First-principles data

Formula  Symmetry  Method  Mean net atomic charge of Cs from Bader analysis [e]  Mean net atomic charge of Sc from Bader analysis [e]  Mean net atomic charge of Cl from Bader analysis [e]
CsSc<sub>2</sub>Cl<sub>7</sub> (cesium scandium chloride)  P2<sub>1</sub>/m, No. 11  r2SCAN+rVV10  0.90  2.00  -0.70